Computed values

orthorhombic ordered Ta0.5Nb0.5Pd2 [Cmmm, orthorhombic], +1% biaxial strain parallel to (001) by r2SCAN → maximum distance from Nb to its first-shell neighbors 2.872 Å, εzz (z normal to the (001) plane) -0.704 %